Simulation summary

Formula & Space group & System & Theory & Remark & Result & measured \\
\hline
Sb$_2$O$_3$F$_3$ & R32 & - & r²SCAN & - & volumetric mass density 5.01 g/cc; energy above the convex hull of competing phases 143 meV per atom; cohesive energy 3.81 eV/atom; N(E$_F$) 0.13 per eV per atom & - \\
LaBiRuO$_5$ (lanthanum bismuth ruthenium oxide) & Imm2 & - & r2SCAN+rVV10 & - & volumetric mass density 7.87 g/cc; energy above the convex hull of competing phases 69 meV per atom; cohesive energy 5.49 eV/atom & - \\
Cs$_2$CI & I$\bar{4}$2d & - & r²SCAN & - & volumetric mass density 3.95 g/cc; energy above the convex hull of competing phases 125 meV per atom; cohesive energy 3.35 eV/atom & - \\
CrRhAs & P-62m & - & r²SCAN & - & volumetric mass density 8.51 g/cc; energy above the convex hull of competing phases -38 meV per atom; cohesive energy 4.37 eV/atom; N(E$_F$) 0.35 per eV per atom & - \\
TiNb$_3$ intermetallic & Fm$\bar{3}$m & - & r²SCAN & - & volumetric mass density 7.60 g/cc & - \\
BeZn$_6$Te$_7$ (beryllium zinc telluride) & R3 & - & GGA-PBEsol & - & volumetric mass density 5.713 g/cc; average nearest-neighbour interatomic distance 2.555 Å; a-axis lattice constant 11.21 Å; cell parameter along the c axis 10.38 Å; mean distance between the zinc site and the 4 closest atoms 2.620 Å & - \\
NiO & Fm-3m & - & r2SCAN+U & - & volumetric mass density 6.78 g/cc; energy above the convex hull of competing phases -93 meV per atom & density 6.67 g/cm³ (bunsenite) \\
BaSn$_7$S$_8$ (barium tin sulfide) & Cm & - & r²SCAN & - & volumetric mass density 4.76 g/cc; energy above the convex hull of competing phases 15 meV per atom; cohesive energy 3.76 eV/atom & - \\
Co$_3$Ni$_2$AgSb$_6$ (cobalt nickel silver antimonide) & R$\bar{3}$ & - & r²SCAN & - & volumetric mass density 8.793 g/cc; average nearest-neighbour interatomic distance 2.545 Å; a-axis lattice constant 6.881 Å; cell parameter along the c axis 15.65 Å; mean distance between the nickel site and the 8 closest atoms 2.644 Å & - \\
TiFe2Cd & P4/mmm & - & GGA-PBEsol & doubtful & volumetric mass density 8.341 g/cc; average nearest-neighbour interatomic distance 2.613 Å; a-axis lattice constant 4.043 Å; cell parameter along the c axis 3.313 Å; mean distance between the cadmium site and the 8 closest atoms 2.613 Å & - \\
amorphous Al$_{0.35}$Si$_{0.27}$Hf$_{0.23}$Zr$_{0.15}$O$_x$ & - & - & r2SCAN+rVV10 & a learned potential made the glass & gravimetric density 4.853 g/cc; Young's modulus 119.466 GPa; ⟨CN_cation⟩ 5.024; average bond distance 1.909 Å; per-atom formation energy -3.315 eV/atom & - \\
Ti3Sb & Pm-3n & -0.8% biaxial strain in the (001) plane & r²SCAN & - & volumetric mass density 6.307 g/cc; average nearest-neighbour interatomic distance 2.662 Å; minimum first-shell distance around Ti 2.569 Å; distance from Ti to its farthest first-shell neighbor 3.198 Å; (001) out-of-plane strain 0.576 % & - \\
Ni$_2$InSn intermetallic & P4/mmm & - & r²SCAN & - & volumetric mass density 9.523 g/cc; average nearest-neighbour interatomic distance 2.709 Å; a-axis lattice constant 4.421 Å; cell parameter along the c axis 3.131 Å; mean distance between the indium site and the 13 closest atoms 2.870 Å & - \\
ordered Sb$_2$Se$_{1.5}$S$_{1.5}$ & P2$_1$/m & - & r2SCAN+rVV10 & - & volumetric mass density 5.16 g/cc; energy above the convex hull of competing phases 1 meV per atom; cohesive energy 3.15 eV/atom & - \\
ordered Mg$_{0.5}$Cd$_{0.5}$Te$_{0.5}$Se$_{0.5}$ & P4/mmm & m/n superlattice, m = 1, n = 1 & r²SCAN & - & volumetric mass density 5.775 g/cc; average nearest-neighbour interatomic distance 2.898 Å; a-axis lattice constant 4.127 Å; cell parameter along the c axis 5.797 Å; Te–neighbour distance averaged over the 6 closest atoms 2.911 Å; Se–neighbour distance averaged over the 6 closest atoms 2.911 Å & - \\
amorphous Ta$_{0.5}$Y$_{0.5}$O$_x$ & - & - & r2SCAN+rVV10 & a learned potential made the glass & specific mass 6.90 g/cc & - \\